Formula; Space group; Method; B/G; Longitudinal speed of sound [km s⁻¹]; Shear sound velocity [km s⁻¹]; Average acoustic velocity [km s⁻¹]; Debye characteristic temperature [K]; Lower limit of lattice thermal conductivity [W m⁻¹ K⁻¹]
KNaSmNbO5; P4/nmm; DFT-r2SCAN; 2.05; 5.42; 2.95; 3.29; 399; 1.0